DFT results

La12Zn3Al in P4/mmm, #123 / PBEsol / ΔHf -0.10 eV atom⁻¹